First-principles data

At the r2SCAN+rVV10 level, La3IrS2 in I4/mmm, No. 139 shows an energy above hull of 30 meV/atom, a cohesive energy of 6.27 eV/atom, a states at Fermi level of 0.60 per eV per atom, an unenhanced Sommerfeld coefficient of 8.46 mJ/(mol K²), a density of 7.19 g/cm³ and a formation energy with spin-orbit coupling of -1.847 eV/atom.
At the r²SCAN level, Co5Pd in C2/m, No. 12 shows an energy above hull of 68 meV/atom, a cohesive energy of 4.56 eV/atom, a states at Fermi level of 0.78 per eV per atom, an unenhanced Sommerfeld coefficient of 11.04 mJ/(mol K²) and a density of 9.58 g/cm³.